DFT results

Task: estimate the r²SCAN result for Na2InGa (space group F-43m, #216).
Answer: unit-cell volume 352.2 Å³ and number of atoms in the cell 16

Task: estimate the r²SCAN result for Zn2Sc3In5Sn2O18 (space group P3, #143).
Answer: conventional cell volume 359.7 Å³ and number of formula units Z 1

Task: estimate the GGA-PBE result for CoRu3Si8 (space group Pmmm, #47).
Answer: unit-cell volume (Z = 1) 173.4 Å³ and volume per atom 14.45 Å³

Q: What does WC give for KTlSe2 (space group I4/mcm, #140)?
A: The volume of the unit cell (Z = 4) is 453.5 Å³.

Task: estimate the r²SCAN result for Mg6IrGe2H6 (space group I4/mmm).
Answer: volume of the conventional unit cell (30 atoms) 405.0 Å³

Task: estimate the r²SCAN result for Zr3NiRh2Al3 (space group P-62m).
Answer: unit cell volume (9 atoms) 150.3 Å³

Q: What does r²SCAN give for Y3Mg2Ir2PtZn (space group Amm2)?
A: The cell volume V is 361.8 Å³, the number of formula units Z is 2 and the volume per atom is 20.10 Å³.

Q: What does r²SCAN+rVV10 give for AuSbSe (space group Cm)?
A: The unit-cell volume (6 atoms) is 146.2 Å³ and the volume per atom is 24.37 Å³.